Computed values

Calculations on hexagonal BaBr2 (space group P-62m) with r²SCAN+D3(BJ)-ATM yield a unit cell volume (9 atoms) of 303.7 Å³ and a volume per atom of 33.74 Å³.
With PET-OMAD-S (machine-learned potential), we obtain for MoSe₄Sn (space group I4̄, No. 82) a cell volume V of 358.5 Å³ and a number of formula units Z of 2.